Task: estimate the r²SCAN result for In2S3 (R-3c).
Answer: average atomic basin volume of indium from Bader analysis 15.7 Å³ and average atomic basin volume of sulfur from Bader analysis 26.7 Å³

Task: estimate the r²SCAN result for SrCu2S2 (Fddd, no. 70).
Answer: average atomic basin volume of strontium from Bader analysis 18.9 Å³, average atomic basin volume of copper from Bader analysis 13.5 Å³ and average atomic basin volume of sulfur from Bader analysis 24.4 Å³